Simulation summary

HSE06 predicts that a Vac$_{\mathrm{O}}$ center in melt-quenched amorphous ZnSnO (atomic ratio Zn:Sn:O = 20:20:60) (site mean, ε$_{F}$ = ε$_{VBM}$, chemical potential taken from the total energy of the O$_{2}$ molecule) (remark: this method failed its lab check; a learned potential made the glass) has an E$_{f}$ (q = +2) of -2.02 eV, an E$_{f}$ (q = +1) of 0.73 eV and an E$_{f}$ (q = 0) of 2.92 eV. r²SCAN predicts that interstitial Na in amorphous Al2O3 (mean over sites, Fermi level at the valence band's top, against bcc Na) (remark: the same calculation in HSE06 failed its lab check; a learned potential made the glass) has an E$_{f}$ (q = +1) of -2.75 eV and an E$_{f}$ (q = 0) of 1.57 eV.